At the PET-OMAD-S (machine-learned potential) level, SrH2 in Fm-3m shows a coefficient of linear expansion at 300 K averaged over the three principal axes of 13.96 10⁻⁶/K, a Grüneisen parameter at 300 K of 1.081, a CP(T = 300 K) of 42.48 J/(mol K) and a standard entropy at 298.15 K of 48.63 J/(mol K). When SrH2 (Pnma) is measured, the heat capacity is 9.61 cal/(mol K) (298.15 K) and the standard entropy is 11.9 cal/(mol K) (298.15 K).

According to r²SCAN, Ag3P2O7 in Imma has a molar heat capacity at constant volume at 50 K of 68 J/(mol K), a molar heat capacity at constant volume at 100 K of 118 J/(mol K), a molar heat capacity at constant volume at 200 K of 176 J/(mol K), a molar heat capacity at constant volume at 298 K of 214 J/(mol K), a molar heat capacity at constant volume at 600 K of 266 J/(mol K) and a molar heat capacity at constant volume at 1000 K of 286 J/(mol K).

According to PBEsol+DMFT, Zr2VC3 in I4/mmm has a Sommerfeld constant of 6.570 mJ/(mol K²).

At the r²SCAN level, the hafnium iron germanide Hf3Fe4Ge4 in Immm shows a convex hull distance ΔE_hull of 57 meV/atom, an E_coh of 5.25 eV/atom, a D(EF) of 0.41 per eV per atom, a bare linear specific-heat coefficient γb of 10.7 mJ/(mol K²), a calculated density of 10.28 g/cc and an energy of formation including the spin-orbit interaction of -0.410 eV/atom.

According to r²SCAN, Mn2CuZn6 in P6/mmm has a convex hull distance ΔE_hull of 41 meV/atom, an E_coh of 2.20 eV/atom, a D(EF) of 0.32 per eV per atom, a bare linear specific-heat coefficient γb of 6.75 mJ/(mol K²) and a calculated density of 7.52 g/cc.

According to PBEsol+DMFT, the Co-Ni compound CoNi3 in I4/mmm has a Sommerfeld constant of 97.16 mJ/(mol K²).

At the PBEsol+DMFT level, the Co-Au-Sn compound Co2AuSn4 in R-3m shows a Sommerfeld constant of 10.493 mJ/(mol K²).

At the PBEsol+DMFT level, Hf6ZrTiN2 in P4/mmm shows a Sommerfeld constant of 23.93 mJ/(mol K²).

At the r²SCAN level, Y4SiS3 in Pm-3m shows a convex hull distance ΔE_hull of 11 meV/atom, an E_coh of 5.74 eV/atom, a D(EF) of 0.30 per eV per atom, a bare linear specific-heat coefficient γb of 5.76 mJ/(mol K²) and a calculated density of 4.50 g/cc.

According to r²SCAN, L10 FePd in P4/mmm has a specific heat c at T = 300 K of 0.307 J/g·K and an electronic contribution to the heat capacity of 0.8 J/(mol K).

According to r²SCAN, beta-DyAl3 has a convex hull distance ΔE_hull of 8 meV/atom, a D(EF) of 0.27 per eV per atom, a bare linear specific-heat coefficient γb of 2.56 mJ/(mol K²) and a calculated density of 5.31 g/cc. Experiment gives DyAl3 (phase not stated) a density of 5.267 g/cm³ (X-ray density).

At the r²SCAN+rVV10 level, the rubidium silver uranium selenide Rb2AgU3Se8 in Cm shows a convex hull distance ΔE_hull of 68 meV/atom, an E_coh of 4.51 eV/atom, a D(EF) of 0.14 per eV per atom, a bare linear specific-heat coefficient γb of 4.8 mJ/(mol K²), a calculated density of 5.70 g/cc and an energy of formation including the spin-orbit interaction of -1.342 eV/atom.

At the r²SCAN+rVV10 level, the strontium gold antimonide SrAuSb in I4_1md shows a convex hull distance ΔE_hull of 75 meV/atom, an E_coh of 3.78 eV/atom, a D(EF) of 0.28 per eV per atom, a bare linear specific-heat coefficient γb of 1.98 mJ/(mol K²), a calculated density of 7.94 g/cc and an energy of formation including the spin-orbit interaction of -0.934 eV/atom.

At the r²SCAN level, the Nb-Ni-Zn compound NbNi12Zn3 in P4/mmm shows a convex hull distance ΔE_hull of 14 meV/atom, an E_coh of 4.33 eV/atom, a D(EF) of 0.56 per eV per atom, a bare linear specific-heat coefficient γb of 21.1 mJ/(mol K²) and a calculated density of 9.15 g/cc.

At the r²SCAN level, the palladium platinum phosphide Pd4Pt3P2 in P-1 shows a convex hull distance ΔE_hull of 38 meV/atom, an E_coh of 4.85 eV/atom, a D(EF) of 0.45 per eV per atom, a bare linear specific-heat coefficient γb of 9.54 mJ/(mol K²), a calculated density of 12.74 g/cc and an energy of formation including the spin-orbit interaction of -0.366 eV/atom.

According to r²SCAN, the Ca-Ni-Al compound Ca2Ni15Al2 in R-3m has a convex hull distance ΔE_hull of 68 meV/atom, an E_coh of 4.43 eV/atom, a D(EF) of 0.84 per eV per atom, a bare linear specific-heat coefficient γb of 37.6 mJ/(mol K²) and a calculated density of 7.03 g/cc.